With WC, we obtain for HfCuSi2 [P4/nmm] (+2.4% biaxial strain in the (001) plane, other dimensions held) a density of states N(E) averaged over approximately EF ± 0.2 eV of 0.415 states/eV per atom.